First-principles data

Task: estimate the r2SCAN+rVV10 result for monoclinic Zn4(P2S6)3 [C2/m].
Answer: formation energy -0.45 eV per atom

Q: What does MACE-MPA-0 (machine-learned potential) give for tetragonal Ag2AuTlTiS4 [P-42m]?
A: The formation energy is -0.50 eV per atom.

Q: What does r2SCAN+U give for trigonal U2O3 [P-3m1]?
A: The formation energy is -3.16 eV per atom.

Q: What does r2SCAN+rVV10 give for orthorhombic BaCeAgS3 [Cmcm]?
A: The formation energy is -1.91 eV per atom.

Q: What does r2SCAN+U give for orthorhombic Sr2U2O7 [Imma]?
A: The formation energy is -3.53 eV per atom.

Task: estimate the r2SCAN result for orthorhombic Na2AgAs [Cmcm].
Answer: formation energy -0.47 eV per atom

Task: estimate the r2SCAN+D3(BJ)-ATM result for orthorhombic CdZrZnSn [Pmmm].
Answer: formation energy -0.30 eV per atom

Q: What does PBEsol give for rhombohedral K2InBiI6 [R3]?
A: The formation energy is -1.04 eV per atom.